First-principles data

[PBEsol] orthorhombic GeSn3O8 (Pmmm, no. 47): lowest optical phonon at the zone centre (negative if imaginary) = 84.46 cm⁻¹, mean linear thermal expansion coefficient at 300 K = 4.120 10⁻⁶/K, mean Grüneisen parameter at 300 K = 0.892, heat capacity at constant pressure at 300 K = 224.8 J/(mol K), entropy at 298.15 K = 219.4 J/(mol K)
[r2SCAN+U] Ca2MnSbO6 (P21/m): isochoric heat capacity (50 K) = 22 J/(mol K), isochoric heat capacity (100 K) = 76 J/(mol K), isochoric heat capacity (200 K) = 155 J/(mol K), isochoric heat capacity (298 K) = 194 J/(mol K), isochoric heat capacity (600 K) = 233 J/(mol K), isochoric heat capacity (1000 K) = 243 J/(mol K)
[r2SCAN] orthorhombic AlNbTi2: energy above hull = 0.0 meV/atom, cohesive energy = 5.15 eV/atom, states at Fermi level = 0.70 per eV per atom, unenhanced Sommerfeld coefficient = 6.64 mJ/(mol K²), density = 5.34 g/cm³
[PET-OMAD-S (machine-learned potential)] trigonal AlGaSb2 (P3m1, no. 156): lowest optical phonon at the zone centre (negative if imaginary) = 43.51 cm⁻¹, mean linear thermal expansion coefficient at 300 K = 4.623 10⁻⁶/K, thermal expansion coefficient across the c axis at 300 K = 5.942 10⁻⁶/K, thermal expansion coefficient along the c axis at 300 K = 1.984 10⁻⁶/K, mean Grüneisen parameter at 300 K = 0.508, heat capacity at constant pressure at 300 K = 93.48 J/(mol K)
[PBEsol+DMFT] tetragonal Cu2RhMg (I-4m2, no. 119): electronic heat capacity coefficient γ = 4.140 mJ/(mol K²)
[r2SCAN] monoclinic AgSr3Ba (P2_1/m, no. 11): energy above hull = 48 meV/atom, cohesive energy = 2.13 eV/atom, states at Fermi level = 0.99 per eV per atom, unenhanced Sommerfeld coefficient = 11.65 mJ/(mol K²), density = 3.42 g/cm³
[PBEsol+DMFT] IrRh2Zn (I4/mmm), (100) surface, 3.8 Å film: electronic heat capacity coefficient γ = 16.480 mJ/(mol K²)
[r2SCAN] cubic Zr4C3P (Pm-3m, no. 221): mean linear thermal expansion coefficient at 300 K = 8.492 10⁻⁶/K, mean Grüneisen parameter at 300 K = 2.170, heat capacity at constant pressure at 300 K = 165.84 J/(mol K), entropy at 298.15 K = 168.56 J/(mol K)
[r2SCAN] orthorhombic Al2Mo (Cmcm, no. 63): energy above hull = 33 meV/atom, cohesive energy = 4.60 eV/atom, states at Fermi level = 0.28 per eV per atom, unenhanced Sommerfeld coefficient = 1.95 mJ/(mol K²), density = 5.53 g/cm³
[r2SCAN] Dy3Ga5 (Pnma): energy above hull = 19 meV/atom, states at Fermi level = 0.46 per eV per atom, unenhanced Sommerfeld coefficient = 8.56 mJ/(mol K²), density = 8.34 g/cm³
[r2SCAN+rVV10] monoclinic GaSr6N2 (C2/m, no. 12): energy above hull = 76 meV/atom, cohesive energy = 3.22 eV/atom, states at Fermi level = 0.28 per eV per atom, unenhanced Sommerfeld coefficient = 5.94 mJ/(mol K²), density = 3.59 g/cm³
[r2SCAN+rVV10] monoclinic SbP2 (C2/m, no. 12): energy above hull = 53 meV/atom, cohesive energy = 3.24 eV/atom, states at Fermi level = 0.09 per eV per atom, unenhanced Sommerfeld coefficient = 0.66 mJ/(mol K²), density = 4.12 g/cm³, formation energy with spin-orbit coupling = 0.054 eV/atom